Formula  Space group  Theory  Volume of the unit cell (16 atoms) [Å³]  Volume per atom [Å³]
ScHO2  Cmc21  rev-vdW-DF2  169.3  10.58